Computed values

rev-vdW-DF2 gives trigonal Pt7Te2Se6 (space group P-3m1) a total magnetic moment of 0.00 μB/formula unit.
DFT (r2SCAN) gives rhombohedral Mn2TaPaH6 (space group R-3m) a total spin moment of 0.00 μB/formula unit.
DFT (r2SCAN) gives NaLiSiF6 (space group P-31c) a total magnetic moment of 0.00 μB/formula unit.
r²SCAN+U predicts that Fe2GeO5 (space group P-1) has a magnetic moment of 0.00 μB/formula unit.
HSE06+D3 predicts that triclinic lithium cadmium borate (LiCdBO3) (space group P-1) has a magnetic moment per formula unit of 0.00 μB.
r²SCAN+rVV10 gives monoclinic gold oxychloride (AuOCl) (space group P21/c) a total magnetic moment per formula unit of 0.00 μB.
r²SCAN+rVV10 predicts that orthorhombic NpNaCl4 (space group Imma) has a total spin moment per formula unit of 0.00 μB.
r²SCANh predicts that orthorhombic Mo4Li3O5N3 (space group Cmc21) has a total spin moment of 0.00 μB/formula unit.
DFT-LDA predicts that monoclinic MnCrPGe (space group Cm) (remark: doubtful) has a net moment of 0.00 μB per formula unit.
rev-vdW-DF2 gives monoclinic sodium hydrosulfide (NaHS) (space group P21/m) a total magnetic moment of 0.00 μB per formula unit.
DFT (r2SCAN) predicts that Hf3CoRu2 (space group P4/mmm) has a magnetic moment per formula unit of 1.14 μB.
r²SCAN+U predicts that monoclinic Mo3Cs2O10 (space group C2/c) has a net magnetic moment per formula unit of 0.00 μB.
DFT-LDA gives cubic HfFe2O4 (space group Fd-3m) (remark: another spin order may be lower) a magnetic moment per formula unit of 8.00 μB.
DFT (r2SCAN) gives tetragonal GaSr2BaO4F (space group I4/mcm) a net magnetic moment of 0.00 μB/formula unit.
r²SCAN+U predicts that molybdenum trioxide-II (space group P21/m) has a total magnetic moment of 0.00 μB per formula unit.
vdW-DF-cx gives rhombohedral TaIn2S2 (space group R-3m) a magnetic moment per formula unit of 0.00 μB.